DFT results

Within DFT (PBEsol), Ti6Ni4InGa [I4/mmm] is found to have a volume of the conventional unit cell of 345.2 Å³ and a number of formula units Z of 2.
Within r²SCAN+U, Mg2HfO4 [Fd-3m] is found to have a volume of the conventional unit cell (Z = 8) of 636.7 Å³.
Within DFT (PBEsol), Sn$_3$MgSe$_2$Te$_2$ [#160] is found to have a volume of the conventional unit cell (hexagonal axes, 24 atoms) of 658.0 Å³ and a volume per atom of 27.42 Å³.
Within r2SCAN meta-GGA, TaV2N3 [P4/mmm] is found to have a volume of the conventional unit cell (6 atoms) of 65.85 Å³.
Ta2Cr2C3 [R-3m] was studied in r2SCAN meta-GGA, where its volume of the conventional unit cell (hexagonal axes) equals 235.2 Å³ and its number of formula units Z equals 3.
Within HSEsol, Mg$_2$CdH$_6$ [#136] is found to have a volume of the conventional unit cell of 188.6 Å³ and a number of atoms in the cell of 18.
Within BEEF-vdW, ordered Y$_2$HfAs$_{2.5}$P$_{0.5}$ [#8] is found to have a volume of the conventional unit cell (24 atoms) of 541.6 Å³ and a volume per atom of 22.57 Å³.
ordered Co$_2$Hf$_{0.5}$Zr$_{0.5}$Si$_2$ [#65] was studied in mBEEF, where its volume of the conventional unit cell equals 258.0 Å³ and its number of atoms in the cell equals 20.
HfNTe [C2/m] was studied in r2SCAN meta-GGA, where its volume of the conventional unit cell equals 251.2 Å³ and its number of formula units Z equals 4.
Within MACE-MPA-0 (machine-learned potential), Sr2AgZn [Fm-3m] is found to have a volume of the conventional unit cell (16 atoms) of 494.6 Å³.
BiFeO$_4$ [#109] was studied in r²SCAN+U, where its volume of the conventional unit cell (Z = 4) equals 291.4 Å³ and its volume per atom equals 12.14 Å³.
Y$_3$WN$_5$ [#186] was studied in r2SCAN meta-GGA, where its volume of the conventional unit cell (Z = 8) equals 1116 Å³.
Within r2SCAN meta-GGA, SrGdNiO4 [I4mm] is found to have a volume of the conventional unit cell (Z = 2) of 171.4 Å³.
Sr$_5$N$_2$S$_2$ [#12] was studied in HSE06 hybrid DFT, where its volume of the conventional unit cell equals 451.2 Å³ and its number of atoms in the cell equals 18.
Within PET-OMAD-S (machine-learned potential), SnGe$_5$C$_2$ [#35] is found to have a volume of the conventional unit cell of 287.1 Å³ and a number of formula units Z of 2.
Within AM05, WMnFeAl [#216] is found to have a volume of the conventional unit cell of 194.4 Å³ and a number of formula units Z of 4.
Within r2SCAN meta-GGA, Ta$_4$Nb$_4$Mo [#139] is found to have a volume of the conventional unit cell (18 atoms) of 319.0 Å³.
Within r²SCAN+rVV10, Ca$_3$GeAs$_4$ [#62] is found to have a volume of the conventional unit cell of 782.4 Å³ and a number of atoms in the cell of 32.
Within r2SCAN meta-GGA, YCoGa [#62] is found to have a volume of the conventional unit cell of 218.3 Å³, a number of formula units Z of 4 and a volume per atom of 18.19 Å³.
Within LAK, Ta$_2$CoCuSn$_2$ [#156] is found to have a volume of the conventional unit cell of 104.7 Å³ and a number of formula units Z of 1.
Mn$_3$Sn [#194] was studied in DFT (PBEsol), where its volume of the conventional unit cell (8 atoms) equals 105.9 Å³ and its volume per atom equals 13.24 Å³.
Within r2SCAN meta-GGA, Y$_5$ThN$_4$ [#12] is found to have a volume of the conventional unit cell (20 atoms) of 378.4 Å³.
Within HSE06 hybrid DFT, Ca16N8TeF7 [P-1] is found to have a volume of the conventional unit cell of 544.0 Å³ and a number of formula units Z of 1.
Within r2SCAN meta-GGA, CeAsS [#62] is found to have a volume of the conventional unit cell (Z = 4) of 276.4 Å³.